Simulation summary

## Pd8Cr (space group I4/mmm, no. 139)
DFT (r2SCAN) results
conventional cell volume: 266.4 Å³
number of atoms in the cell: 18
volume per atom: 14.80 Å³

## V2GeC MAX phase
LAK results
conventional cell volume (Z = 2): 96.08 Å³